First-principles data

Cu2FeInSe4 (space group I-42m), at 300 K
functional: DFT-r2SCAN
lattice thermal conductivity: 7.2 W/(m K)
isotopically pure lattice thermal conductivity: 7.2 W/(m K)
lattice thermal conductivity in 100 nm grains: 2.8 W/(m K)
lattice thermal diffusivity: 4.1 mm²/s
isochoric heat capacity: 1.73 MJ/(m³ K)
heat capacity weighted anharmonic linewidth percent of frequency: 2.2

ZrRhPdCu (space group Pmmm)
functional: DFT-r2SCAN
volume: 15.1 Å³ per atom